First-principles data

r2SCAN+rVV10 gives the (110) surface plane of GaAgSi2P4 (Pc, no. 7) a surface formation energy of 0.95 J/m^2.
DFT (r2SCAN) predicts that NaCrNpO6 (C2/c) has an energy above the ground-state hull of 150 meV atom⁻¹, a cohesive energy of 5.23 eV atom⁻¹, a crystallographic density Dx of 5.68 g/cm³ and a SOC-corrected formation energy of -2.390 eV atom⁻¹.
r2SCAN with HSE06 band edges gives N on O's site in ZrSiO4 (I41/amd) a zero-phonon energy for electron capture at a centre of charge 0 of 3.93 eV, a Franck-Condon shift dFC for capture of an electron by a center of charge 0 of 1.10 eV, an avg. phonon energy (e⁻ capture at q = 0) of 71 meV, a lower-bound Huang-Rhys factor for capture of an electron by the defect with charge 0 of 15.6, a classical activation energy for non-radiative electron capture by a centre of charge 0 of 1.81 eV and a vertical emission energy for radiative electron capture by the 0 state of 2.83 eV.
DFT (r2SCAN) predicts that La(H2PO2)3 (P-1) (at 300 K) has a frequency at 50% cumulative lattice thermal conductivity for 100 nm grains of 42 cm-1.
DFT (r2SCAN) predicts that Pt3ZnO6 (Cmmm, no. 65) has an ωLO,max of 740 cm-1.
DFT (r2SCAN) predicts that the (001) surface plane of Mo4VSi3 (I4/mcm, no. 140) has a surface formation energy of 2.49 J/m^2.
DFT (r2SCAN) predicts that Nb3Ni4Ge4 (Immm) has a μ_Ni of 0.19 μB.
r2SCAN+rVV10 gives RuTiS3 (P6_322, no. 182) a volume of 16.1 Å^3/atom.
DFT (r2SCAN) gives AlSiCN (P3m1, no. 156) (remark: signs depend on the cell's orientation) a bare electronic contribution to r33 of -0.22 pm/V, a bare electronic contribution to r22 of 0.53 pm/V, a bare electronic contribution to r13 of -0.26 pm/V and a bare electronic contribution to r51 of -0.26 pm/V.
DFT (r2SCAN) gives HfAs8O18 (C2/c, no. 15) an energy above the ground-state hull of 0.0 meV atom⁻¹, a cohesive energy of 4.53 eV atom⁻¹, a crystallographic density Dx of 4.77 g/cm³ and a SOC-corrected formation energy of -1.553 eV atom⁻¹.
HSE12 gives La2YIn3S6 (C2/m) a calculated min. direct gap of 2.465 eV.
DFT (r2SCAN) predicts that In3Au2Mg3 (P-62m, no. 189) has an absorption cross section per particle volume (C_abs/V) for a small sphere immersed in water, 400 to 700 nm of 8.3 μm²/μm³ and an absorption cross section per particle volume (C_abs/V) for a small sphere immersed in water, 700 to 1350 nm of 1.6 μm²/μm³.